Calculated properties

## AlScCO (space group P63mc), C(O)
HSE06 results
remark: further charges may be stable
transition level above valence band (0/-1): 0.46 eV
transition level below conduction band (0/-1): 1.71 eV
transition level above valence band (-1/-2): 0.93 eV
transition level below conduction band (-1/-2): 1.25 eV

## AgP15 (space group P-1), S(P), Wyckoff 2i, at 0.37 0.55 0.63 in direct coordinates
r²SCAN+rVV10 with HSE06 band edges results
remark: further charges may be stable
transition level above valence band (+1/-1): 1.18 eV
transition level below conduction band (+1/-1): 0.46 eV